Computed values

Calculations on tin disulfide (P4_2/nmc, tetragonal) with r²SCAN+D3(BJ) yield a unit-cell volume (Z = 2) of 154.8 Å³.
Calculations on AuInO2 (P4mm) with DFT-LDA yield a conventional cell volume of 52.40 Å³, a number of formula units Z of 1 and a volume per atom of 13.10 Å³.
With r²SCAN+rVV10, we obtain for CsSe4S5 (P-1, triclinic) a volume of the unit cell of 567.0 Å³, a number of atoms in the cell of 20 and a volume per atom of 28.35 Å³.
With r²SCAN, we obtain for Aurivillius-phase lead bismuth niobate (Cmc2_1, orthorhombic) a volume of the conventional unit cell of 789.0 Å³, a number of atoms in the cell of 56 and a volume per atom of 14.09 Å³.
With GGA-PBE, we obtain for breithauptite (NiSb) (P63/mmc) a volume of the conventional unit cell (4 atoms) of 70.49 Å³.
With r²SCAN, we obtain for CrCoRuGa (F-43m) a unit-cell volume of 201.0 Å³ and a number of formula units Z of 4.
With WC, we obtain for zinc-blende cadmium telluride (F-43m, cubic) a conventional cell volume (8 atoms) of 271.4 Å³.
Calculations on HfTiOS (P6_3mc, hexagonal) with rev-vdW-DF2 yield a unit cell volume (8 atoms) of 104.6 Å³.
With r²SCAN-L, we obtain for TiAuAl intermetallic (I4mm, tetragonal) a cell volume V of 97.71 Å³ and a number of formula units Z of 2.
With r²SCAN, we obtain for YMnAl intermetallic (P-62m, hexagonal) a volume of the conventional unit cell (9 atoms) of 193.3 Å³.
With HSE, we obtain for the strontium lanthanum copper telluride SrLaCuTe3 (P2_1/m, monoclinic) a unit cell volume of 401.2 Å³ and a number of formula units Z of 2.
Calculations on CaMg2Si4As6 (P312, trigonal) with GGA-PBEsol yield a cell volume V (Z = 1) of 286.0 Å³.
Calculations on the cesium iodide CsI2 (C2/m, monoclinic) with GGA-PBEsol yield a cell volume V of 623.8 Å³, a number of atoms in the cell of 12 and a volume per atom of 51.98 Å³.
With PET-MAD-S 1.6 (machine-learned potential), we obtain for Ca2YCu3 (P4/mmm) a unit-cell volume (6 atoms) of 129.7 Å³.
Calculations on the lithium magnesium scandium oxide LiMg8ScO10 (Cmmm, orthorhombic) with r²SCAN yield a conventional cell volume (40 atoms) of 375.6 Å³.
With r²SCAN, we obtain for InBSb2 (P-4m2, tetragonal) a unit cell volume of 206.6 Å³, a number of atoms in the cell of 8 and a volume per atom of 25.82 Å³.
With GGA-PBEsol, we obtain for the lutetium indium germanide Lu2InGe (Amm2, orthorhombic) a unit-cell volume (8 atoms) of 184.1 Å³.
With r²SCAN, we obtain for the hafnium niobium aluminum carbide Hf5NbAl2C4 (P3m1, trigonal) a volume of the unit cell (12 atoms) of 178.2 Å³.
Calculations on the magnesium indium nitride Mg3InN3 (P2/m, monoclinic) with r²SCAN yield a unit cell volume (28 atoms) of 377.4 Å³.
Calculations on Y5ScAg4 (P4/mmm) with r²SCAN yield a unit cell volume (10 atoms) of 250.7 Å³.
Calculations on Na2SnZrSe4 (P2/m) with r²SCAN yield a unit-cell volume of 199.4 Å³ and a number of formula units Z of 1.
Calculations on the gallium aluminum antimonide GaAlSb2 (P-4m2, tetragonal) with GGA-PBEsol yield a unit cell volume of 115.8 Å³, a number of formula units Z of 1 and a volume per atom of 28.95 Å³.
Calculations on ZrTiGe2Si2 (F222, orthorhombic) with GGA-PBE yield a unit cell volume of 393.3 Å³, a number of atoms in the cell of 24 and a volume per atom of 16.39 Å³.
With GGA-PBEsol, we obtain for CaSc2Cu3 intermetallic (P4/mmm, tetragonal) a cell volume V (Z = 1) of 107.6 Å³ and a volume per atom of 17.94 Å³.